crystal  space group  method  intraband plasma frequency [eV]  rms electron group velocity at E$_F$ [×10⁵ m/s]  ρ·λ [×10⁻¹⁶ Ω m²]  ħω_p,min [eV]  plasma frequency along the direction where it is highest [eV]  product of bulk resistivity and mean free path (ρ$_{0λ}$) along the optimal axis [×10⁻¹⁶ Ω m²]
orthorhombic intermetallic BaZn$_3$Al$_2$  Cmcm  r2SCAN  3.52  5.98  25.2  3.14  4.11  19.2